First-principles data

Al$_2$BC in R$\bar{3}$m, No. 166; r2SCAN meta-GGA; unit cell volume (hexagonal axes) 308.6 Å³; number of atoms in the cell 24